First-principles data

Calculations on BaNiGa4 [Pmma] with DFT-r2SCAN yield a reflectance (450 nm) of 58 %, a reflectance (550 nm) of 57 %, a reflectance (633 nm) of 55 % and a reflectance (650 nm) of 54 %.
With DFT-r2SCAN, we obtain for Y5Rh2Ir [Pbam] a reflectance (450 nm) of 51 %, a reflectance (550 nm) of 48 %, a reflectance (633 nm) of 48 % and a reflectance (650 nm) of 50 %.